DFT results

crystal & space group & functional & result \\
\hline
AuSr3Si3 & C2/m & revTPSS & volume of the conventional unit cell (28 atoms) 734.7 Å³ \\
C2H8B2F6LiNO & Cmcm & r2SCAN+rVV10 & volume of the unit cell (84 atoms) 754.3 Å³; volume per atom 8.980 Å³ \\
Ti2GaN & P63/mmc & revPBE & unit cell volume 106.6 Å³; number of formula units Z 2; volume per atom 13.32 Å³ \\
double perovskite ZrMgLa2O6 & - & HSE06 & unit-cell volume (Z = 2) 264.0 Å³ \\
Sn3Se4Te2 & P-6m2 & rev-vdW-DF2 & cell volume V 259.7 Å³; number of formula units Z 1; volume per atom 28.86 Å³ \\
SnAu3NaTe4 & P-43m & PBEsol & unit cell volume 282.6 Å³; number of formula units Z 1 \\
hexagonal GeO2 & - & r2SCAN & unit cell volume 122.3 Å³; number of atoms in the cell 9 \\
Be4ZnS5 & P21 & HSE06 & unit-cell volume (Z = 2) 306.2 Å³ \\
GaCdPSe & R3m & r2SCAN & conventional cell volume (hexagonal axes, Z = 3) 288.1 Å³ \\
cassiterite (SnO2) & - & r2SCAN & cell volume (Z = 2) 72.87 Å³; volume per atom 12.14 Å³ \\
SnInYLa & Amm2 & r2SCAN & unit cell volume 243.0 Å³; number of atoms in the cell 8 \\
ordered Mg2Si0.5Ge0.5 & P4/mmm & r2SCAN & cell volume 127.8 Å³; number of atoms in the cell 6 \\